Calculations on Fe<sub>8</sub>Ta<sub>3</sub>Ti (space group R3m) with DFT (r2SCAN) yield an E<sub>hull</sub> of 6 meV atom⁻¹, a crystal binding energy relative to isolated atoms of 5.60 eV atom⁻¹, a density of states at the Fermi energy of 0.88 per eV per atom, an unenhanced Sommerfeld coefficient γ of 24.8 mJ/(mol K²), a calculated density of 10.76 g cm⁻³ and a formation energy per atom including spin-orbit coupling of -0.115 eV atom⁻¹. Calculations on Ca<sub>2</sub>BaP<sub>2</sub> (space group P-3m1) with r2SCAN+rVV10 yield a phonon entropy at 50 K of 18.5 J/(mol K), a phonon entropy at 100 K of 57.5 J/(mol K), a phonon entropy at 200 K of 123.0 J/(mol K), a phonon entropy at 298 K of 168.5 J/(mol K), a phonon entropy at 600 K of 252.5 J/(mol K) and a phonon entropy at 1000 K of 315.5 J/(mol K).